Computed values

- CdZnCu4Ge2Te8 (C2): HSE06 (remark: doubtful: it includes the strain energy of another functional's geometry) energy of mixing from Cu2CdGeTe4 and Cu2ZnGeTe4 in the C2 structure 2.442 meV/atom